formula; space group; theory; Cv (T = 50 K) [J/(mol K)]; Cv (T = 100 K) [J/(mol K)]; Cv (T = 200 K) [J/(mol K)]; Cv (T = 298 K) [J/(mol K)]; Cv (T = 600 K) [J/(mol K)]; Cv (T = 1000 K) [J/(mol K)]
orthorhombic CoMoTeO6; P2_12_12, no. 18; r2SCAN+U+rVV10; 32.4; 81.0; 139.5; 171.0; 206.1; 216.9